Simulation summary

Within DFT-r2SCAN, TcTl2Cl6 (Fm-3m) is found to have a net moment of 0.00 μB/formula unit.
Sn2PdLa6 (P-62m) was studied in DFT-r2SCAN, where its net moment equals 0.00 μB/formula unit.
Hg5Pd3Na (Amm2) was studied in DFT-r2SCAN, where its net moment equals 0.00 μB/formula unit.
Al35P36H3 (P3m1) was studied in DFT-r2SCAN, where its net moment equals 0.00 μB/formula unit.
Within DFT-r2SCAN, Li2GeVO5 (P4/nmm) (remark: the magnetic order is undecided) is found to have a net moment of 0.00 μB/formula unit.
V2Ti2O7 (Fd-3m) was studied in N12 (remark: another spin order may be lower), where its net moment equals 3.98 μB/formula unit.
Within DFT-r2SCAN, MgGa2O4 (P21/c) is found to have a net moment of 0.00 μB/formula unit.
Within r2SCAN+D4, Ta2ZrSe6 (C2/m) is found to have a net moment of 0.00 μB/formula unit.
SrY3Te4 (R-3m) was studied in r2SCAN+rVV10, where its net moment equals 0.00 μB/formula unit.
EuLi2GeS4 (I-42m) was studied in DFT-PBEsol, where its net moment equals 6.99 μB/formula unit.
RuEu2N2H2 (I4/mmm) was studied in DFT-r2SCAN, where its net moment equals 11.32 μB/formula unit.
Within r2SCAN+rVV10, MgTeO4 (P21/c) is found to have a net moment of 0.00 μB/formula unit.
Within r2SCAN+rVV10, CoCuRh4O8 (F-43m) (remark: another spin order may be lower) is found to have a net moment of 4.07 μB/formula unit.
Cu2MnFeS4 (Cm) was studied in DFT-r2SCAN, where its net moment equals 0.00 μB/formula unit.
Pd2ZnO4 (I41/amd) was studied in DFT-r2SCAN, where its net moment equals 0.00 μB/formula unit.
TaBiLi2O6 (R3) was studied in r2SCAN+rVV10, where its net moment equals 0.00 μB/formula unit.
Within DFT-r2SCAN, Ra3Si4P6 (P21/m) is found to have a net moment of 0.00 μB/formula unit.
RhFeLa2Te6 (Cmcm) was studied in r2SCAN+rVV10, where its net moment equals 3.67 μB/formula unit.
MnI2Cl8 (P42/n) was studied in r2SCAN+U+rVV10, where its net moment equals 0.00 μB/formula unit.
NdScSb (I4/mmm) was studied in DFT-PBE (remark: 4f moments left out), where its net moment equals 0.00 μB/formula unit.
RhNi5Pt4Co4 (Pm) was studied in DFT-PBEsol (remark: another spin order may be lower), where its net moment equals 11.74 μB/formula unit.
Within DFT-r2SCAN, HfTiN2 (R-3m) is found to have a net moment of 0.00 μB/formula unit.
Within DFT-r2SCAN, Ni3CuO4 (Pm-3m) is found to have a net moment of 0.00 μB/formula unit.
Within HSE06+D3, wurtzite-stannite Cu2ZnGeS4 (Pmn21) is found to have a net moment of 0.00 μB/formula unit.